[r²SCAN] Co3Rh2 (C2/m): distance to the convex hull = 49 meV/atom, energy of cohesion = 4.99 eV/atom, N(EF) = 0.85 per eV per atom, unrenormalized Sommerfeld coefficient γ0 = 9.95 mJ/(mol K²), mass density = 10.25 g cm⁻³
[a learned potential, harmonic, at constant volume, without any electrons' part, on a structure that the potential relaxed and DFT didn't] Hf3Ir (I-42m, tetragonal): harmonic heat capacity at 298 K by a learned potential = 97.6 J/(mol K)
[PBEsol+DMFT] VGaFe2 (P4/mmm): Sommerfeld coefficient γ = 2.680 mJ/(mol K²)
[r2SCAN, quasi-harmonic to first order, at constant pressure, with the electrons' part, if any] BaSrAlTaO6 (F-43m, cubic): r2SCAN isobaric heat capacity at 300 K = 198 J/(mol K)